CuAu-ordered InGaSb<sub>2</sub>
functional: PBE+D3(BJ)
unit-cell volume: 129.6 Å³
number of formula units Z: 1

TaW<sub>2</sub>Mo<sub>2</sub> in I4/mmm, #139
functional: BEEF-vdW
volume of the conventional unit cell: 164.5 Å³
number of atoms in the cell: 10
volume per atom: 16.45 Å³

Pt<sub>2</sub>PbGa<sub>2</sub> in P6<sub>3</sub>/mmc, #194
functional: vdW-DF3-opt1
unit-cell volume: 193.8 Å³
number of atoms in the cell: 10

SrCaZr<sub>2</sub>O<sub>6</sub> in Pmc2<sub>1</sub>, #26
functional: hybrid DFT (HSE06)
conventional cell volume: 266.6 Å³
number of atoms in the cell: 20
volume per atom: 13.33 Å³

YbCl2 in Pbca
functional: revPBE
unit-cell volume (24 atoms): 656.6 Å³

Pt<sub>9</sub>CuAl<sub>2</sub> in P4/mmm, #123
functional: DFT (r2SCAN)
volume of the conventional unit cell: 175.6 Å³
number of atoms in the cell: 12
volume per atom: 14.63 Å³

Hf<sub>4</sub>NiRh in F-43m, #216
functional: DFT (r2SCAN)
cell volume: 1773 Å³
number of formula units Z: 16

ScSi in Pnma
functional: hybrid DFT (HSE06)
volume of the conventional unit cell (Z = 4): 143.6 Å³
volume per atom: 17.95 Å³

NbPb<sub>2</sub> in P6<sub>2</sub>22, #180
functional: DFT (r2SCAN)
unit cell volume: 208.4 Å³
number of atoms in the cell: 9

NaSr<sub>2</sub>YRu<sub>4</sub>Si<sub>4</sub> in P4/mmm, #123
functional: DFT (r2SCAN)
unit cell volume (Z = 1): 264.0 Å³

KBiCdCl<sub>6</sub> in P-31c, #163
functional: r2SCAN+rVV10
unit cell volume (18 atoms): 544.5 Å³

Ba2IrZnSe6 in Fm-3m
functional: DFT (r2SCAN)
volume of the conventional unit cell: 1032 Å³
number of atoms in the cell: 40

Ag<sub>3</sub>Zn in Fm-3m, #225
functional: PET-OMAD-S (machine-learned potential)
unit cell volume: 255.4 Å³
number of atoms in the cell: 16

Mo<sub>3</sub>CAs in Cmcm, #63
functional: HISS
unit-cell volume: 263.6 Å³
number of formula units Z: 4

β-Zr in Im-3m, #229
functional: DFT (PBE)
conventional cell volume: 45.76 Å³
number of atoms in the cell: 2

NaIn<sub>2</sub>GaI<sub>4</sub> in P2/m, #10
functional: TM
volume of the conventional unit cell (8 atoms): 293.9 Å³

Sr<sub>2</sub>Ca<sub>5</sub>Sn<sub>3</sub>N<sub>2</sub> in Cmmm, #65
functional: DFT (r2SCAN)
cell volume V (24 atoms): 611.0 Å³

TiSnSe<sub>4</sub> in P-3m1, #164
functional: PBE+D3(BJ)
unit cell volume (6 atoms): 138.6 Å³
volume per atom: 23.11 Å³

Co<sub>6</sub>Cu<sub>2</sub>FeNi in Amm2, #38
functional: DFT (r2SCAN)
unit cell volume (20 atoms): 219.1 Å³
volume per atom: 10.95 Å³

CsNa<sub>2</sub>Au<sub>3</sub>Sb<sub>2</sub> in R-3m, #166
functional: PBEsol+D3
conventional cell volume (hexagonal axes): 625.5 Å³
number of formula units Z: 3

CaLa<sub>4</sub>Te<sub>5</sub> in I4/mmm, #139
functional: DFT (PBEsol)
volume of the unit cell (20 atoms): 646.7 Å³

FeMoF<sub>6</sub> in P-3m1, #164
functional: r2SCAN+U
unit cell volume: 384.5 Å³
number of formula units Z: 3

Li<sub>2</sub>LaYTe<sub>4</sub> in P2/m, #10
functional: AM05
unit cell volume (Z = 1): 233.2 Å³
volume per atom: 29.14 Å³

Ag<sub>2</sub>Pb<sub>2</sub>Te<sub>3</sub> in R-3m, #166
functional: r2SCAN+rVV10
volume of the unit cell (hexagonal axes, 21 atoms): 624.8 Å³